DFT results

Ba2SrAlO (P4/mmm), on the lattice of Ba2SrInO; GGA-PBEsol; elastic constant C33 60.72 GPa; elastic constant C44 25.70 GPa; Poisson's ratio (Hill average) 0.248; longitudinal speed of sound in a polycrystal 3.782 km/s; transverse speed of sound in a polycrystal 2.190 km/s; elastic Debye temperature 232.2 K
Ta2WTiC4 (I-4m2); GGA-PBEsol; elastic constant C33 774.1 GPa; elastic constant C44 185.4 GPa; Poisson's ratio (Hill average) 0.222; longitudinal speed of sound in a polycrystal 7.152 km/s; transverse speed of sound in a polycrystal 4.276 km/s; elastic Debye temperature 643.6 K
Ru3Ni3Ge2Si (P-62m); GGA-PBEsol; elastic constant C33 375.9 GPa; elastic constant C44 112.0 GPa; Poisson's ratio (Hill average) 0.325; longitudinal speed of sound in a polycrystal 6.169 km/s; transverse speed of sound in a polycrystal 3.142 km/s; elastic Debye temperature 454.0 K
LuIrSi3 (I4mm); HSE; elastic constant C33 271.8 GPa; elastic constant C44 63.38 GPa; Poisson's ratio (Hill average) 0.304; longitudinal speed of sound in a polycrystal 5.099 km/s; transverse speed of sound in a polycrystal 2.703 km/s; elastic Debye temperature 352.5 K
Nb8Ru3Cu5 (P4mm); GGA-PBEsol; elastic constant C33 265.8 GPa; elastic constant C44 84.57 GPa; Poisson's ratio (Hill average) 0.381; longitudinal speed of sound in a polycrystal 5.420 km/s; transverse speed of sound in a polycrystal 2.374 km/s; elastic Debye temperature 323.1 K
HfZrTiN3 (P-6m2); GGA-PBEsol; elastic constant C33 579.6 GPa; elastic constant C44 105.8 GPa; Poisson's ratio (Hill average) 0.265; longitudinal speed of sound in a polycrystal 7.205 km/s; transverse speed of sound in a polycrystal 4.075 km/s; elastic Debye temperature 609.3 K
Lu3As2S (P-3m1); GGA-PBEsol; elastic constant C33 150.5 GPa; elastic constant C44 84.05 GPa; Drude plasma energy (mean over directions) 4.477 eV; Drude plasma energy (in the basal plane) 4.662 eV; Drude plasma energy (along c) 4.081 eV; resistivity times mean free path, ρλ (mean over directions) 20.57 10⁻¹⁶ Ω m²
Ir2PdSi2 (P4/mbm); GGA-PBEsol; elastic constant C33 515.0 GPa; elastic constant C44 61.95 GPa; Poisson's ratio (Hill average) 0.362; longitudinal speed of sound in a polycrystal 5.221 km/s; transverse speed of sound in a polycrystal 2.428 km/s; elastic Debye temperature 341.3 K
zinc-blende CuCl (F-43m); HSEsol; elastic constant C33 64.6 GPa; elastic constant C44 17.3 GPa; elastic constant C66 17.3 GPa [lab value: C44 = 15.35 GPa (sphalerite)]
Ca2LiGa3Al4 (P-4m2); GGA-PBEsol; elastic constant C33 126.5 GPa; elastic constant C44 43.17 GPa; Poisson's ratio (Hill average) 0.217; longitudinal speed of sound in a polycrystal 5.668 km/s; transverse speed of sound in a polycrystal 3.409 km/s; elastic Debye temperature 416.5 K
Pb2LaTaO6 (R-3); GGA-PBEsol; elastic constant C33 139.5 GPa; elastic constant C44 48.61 GPa; Poisson's ratio (Hill average) 0.328; longitudinal speed of sound in a polycrystal 4.216 km/s; transverse speed of sound in a polycrystal 2.135 km/s; elastic Debye temperature 287.0 K
ordered In0.625Ga0.375Se0.625S0.375 (P3m1); rVV10; elastic constant C33 40.52 GPa; elastic constant C44 8.11 GPa; Poisson's ratio (Hill average) 0.287